Calculated properties

Q: What does r²SCAN give for monoclinic Al₂Cd₅ (No. 15)?
A: The E_f is 0.15 eV per atom.

Q: What does PET-OMAD-S (machine-learned potential) give for tetragonal Pt₃W₂ (No. 139)?
A: The E_f is -0.27 eV per atom.